DFT results

According to r2SCAN meta-GGA, PdHf₂O₆ (space group Pbcn) has a cell volume V (36 atoms) of 424.1 Å³ and a volume per atom of 11.78 Å³. At the r2SCAN+rVV10 level, NaCd₂InTe₄ (space group I4̄2m) shows a cell volume V (16 atoms) of 576.2 Å³. At the DFT (PBEsol) level, InTe (indium monotelluride) (space group I4/mcm) shows a cell volume V of 486.3 Å³ and a number of formula units Z of 8. At the DFT (PBE) level, Mn₂GaAl (space group Pmmm) shows a cell volume V of 53.24 Å³ and a number of formula units Z of 1. According to r2SCAN meta-GGA, LiNiAl₂ (space group Fm3̄m) has a cell volume V (16 atoms) of 199.9 Å³. According to DFT-LDA, CaZn₂P₂ (space group P3̄m1) has a cell volume V (5 atoms) of 89.29 Å³. According to HSE06 hybrid DFT, LaPtSb (space group P6₃mc) has a cell volume V (6 atoms) of 151.0 Å³. At the mBEEF level, AlNb₂GaSb₂ (space group P4̄m2) shows a cell volume V (6 atoms) of 113.0 Å³ and a volume per atom of 18.84 Å³.